| formula | space group | theory | result |
|---|---|---|---|
| AlLa | Pm-3m | AM05 | cell volume 53.52 Å³; number of atoms in the cell 2; volume per atom 26.76 Å³ |
| intermetallic LiTiIrSn | F-43m | DFT-PBEsol | unit cell volume 242.7 Å³; number of atoms in the cell 16; volume per atom 15.17 Å³ |
| HfZr3Sn4O12 (hafnium zirconium tin oxide) | Pc | DFT-r2SCAN | volume of the unit cell 567.6 Å³; number of formula units Z 2 |
| magnesium telluride | Pnnm | r2SCAN+rVV10 | volume of the unit cell (Z = 4) 270.1 Å³ |
| LiAg3TiSe4 (lithium silver titanium selenide) | P-43m | r2SCAN+rVV10 | unit cell volume (Z = 1) 224.5 Å³ |
| intermetallic ZrNi5 | Cmmm | EAM (force field) | unit cell volume (Z = 2) 144.5 Å³ |
| Ba2AlBiO6 (barium aluminum bismuth oxide) | Fm-3m | DFT-PBEsol | conventional cell volume 532.9 Å³; number of atoms in the cell 40 |
| TiVSi2 | Immm | DFT-PBEsol | conventional cell volume (Z = 2) 107.9 Å³ |
| Bi2W3O10(TeO3)2 | C2/c | r2SCAN+rVV10 | unit cell volume (92 atoms) 1248 Å³ |
| Ag4Cu3Al | R3m | EAM (force field) | unit cell volume (hexagonal axes, Z = 3) 368.4 Å³ |
| plagionite (Pb5Sb8S17) | - | r2SCAN+rVV10 | unit cell volume 3089 Å³; number of atoms in the cell 120 |
| Li2AgSn2 | I41/amd | PET-MAD-S 1.6 (machine-learned potential) | unit cell volume (20 atoms) 419.0 Å³ |
| intermetallic WNi2Al | Fm-3m | PET-OMAD-S (machine-learned potential) | volume of the unit cell 200.2 Å³; number of atoms in the cell 16; volume per atom 12.51 Å³ |
| GaBN2 | P-4m2 | DFT (LDA) | unit cell volume (4 atoms) 32.96 Å³; volume per atom 8.240 Å³ |
| KLu2NbO6 (potassium lutetium niobium oxide) | C2/m | DFT-PBEsol | unit cell volume 529.5 Å³; number of formula units Z 4 |
| Cs2MgGe3Se8 | P212121 | r2SCAN+D4 | volume of the unit cell 1765 Å³; number of formula units Z 4 |
| KPuO4 (potassium plutonium oxide) | C2/c | DFT-r2SCAN | volume of the conventional unit cell (24 atoms) 384.2 Å³ |
| intermetallic FrPbBi | Imm2 | r2SCAN+rVV10 | volume of the unit cell (12 atoms) 522.0 Å³ |
| CuBSSe | Cc | CHGNet 0.3.0 (machine-learned potential) | unit cell volume (Z = 4) 249.2 Å³; volume per atom 15.57 Å³ |
| intermetallic V2NiRh3 | Cmmm | DFT-r2SCAN | cell volume V (12 atoms) 155.6 Å³ |
| La2Ir2Si2B | C2/m | DFT-r2SCAN | unit-cell volume 274.1 Å³; number of atoms in the cell 14 |
| Sr4Sn3O10 (strontium tin oxide) | I4/mmm | rigid-ion Morse (force field) | unit cell volume (Z = 2) 480.0 Å³ |
| SnSb2O6 | C2/c | DFT-PBEsol | volume of the unit cell (36 atoms) 458.4 Å³; volume per atom 12.73 Å³ |
| Hf2AlRu3 | P-3m1 | DFT-PBE | unit cell volume (6 atoms) 95.66 Å³ |